When CB electrons in monoclinic Nb2MgO6 in C2/m is calculated with r²SCAN + SOC, the Seebeck coefficient at 600 K (doping 1e+18 per cm³) is -822 μV/K, the Seebeck coefficient at 600 K (doping 1e+19 per cm³) is -624 μV/K, the Seebeck coefficient at 600 K (doping 1e+20 per cm³) is -426 μV/K and the Seebeck coefficient at 600 K (doping 1e+21 per cm³) is -230 μV/K. We ran r²SCAN + SOC on monoclinic SnHgAg2Se2S2 in C2 (remark: The undoped crystal's own electrons and holes change the coefficient by 10 μV/K or more up to 10¹⁸ per cm³ at 300 K, up to 10¹⁹ at 600 K and up to 10²⁰ at 900 K, and the second set's often at heavier doping and lower temperature too. Those values, of which some even have their sign reversed, hang on the gap, and on giving electrons and holes the same relaxation time. r2SCAN usually makes a gap too narrow. HSE06 gives these bands a gap of 0.74 eV) and found that its undoped Seebeck coefficient (third, 300 K) is -262 μV/K, its undoped Seebeck coefficient (third, 600 K) is -136 μV/K and its undoped Seebeck coefficient (third, 900 K) is -103 μV/K. When RbMoF6 in Immm is calculated with r²SCAN+U, the nearest neighbours (Mo–F) is 1.88 Å and the nearest neighbours (Rb–F) is 2.78 Å. We ran r²SCAN+rVV10 on the (102) face of tetragonal GaBe2CuTe4 in I-42m and found that its surface ionization energy is 5.1 eV.